Simulation summary

GaKTe2 in I-42d
functional: GGA-PBEsol
remark: without LO-TO splitting
highest optical phonon frequency at Γ: 217 cm⁻¹

Ga2In2Se5Te in Cm, isolated sheet, 2 layers
functional: HSE06+D3(BJ)
calculated minimum direct energy gap: 0.300 eV

BiSn3Pt4La2 in P-4m2
functional: r²SCAN
electric field gradient V_zz at La: 3.89 ×10²¹ V/m²
La quadrupolar asymmetry parameter η_Q: 0.70
La NQCC (absolute value): 19.4 MHz
La NQR frequency ν_NQR (highest line): 3.93 MHz
electric field gradient V_zz at Bi: -28.1 ×10²¹ V/m²
Bi quadrupolar asymmetry parameter η_Q: 0.00

CaSr2B2Se6 in C2/m
functional: LDA
harmonic mean of the directional hole effective masses: 0.536 mₑ